Computed values

[AM05] orthorhombic CsCu2I3 [No. 63]: unit cell volume (24 atoms) = 862.1 Å³, volume per atom = 35.92 Å³
[r2SCAN meta-GGA] rhombohedral Li2Sc2Hf3N6 [No. 166]: unit cell volume (hexagonal axes) = 423.1 Å³, number of atoms in the cell = 39
[r2SCAN meta-GGA] MgGeSbAs [I212121]: unit cell volume = 445.7 Å³, number of formula units Z = 4, volume per atom = 27.85 Å³
[r2SCAN meta-GGA] K2Zn3GaAs4 [C222]: unit cell volume (20 atoms) = 470.6 Å³, volume per atom = 23.53 Å³
[MACE-MPA-0 (machine-learned potential)] Dy2TaNbO8 [P2]: unit cell volume = 151.3 Å³, number of formula units Z = 1
[DFT-LDA] TiSnS4 [I-4]: unit cell volume (12 atoms) = 281.2 Å³
[r2SCAN meta-GGA] orthorhombic TaNbBi2 [No. 44]: unit cell volume = 184.3 Å³, number of formula units Z = 2, volume per atom = 23.04 Å³
[DFT (PBEsol)] orthorhombic CaPtSi3 [No. 65]: unit cell volume (Z = 4) = 362.6 Å³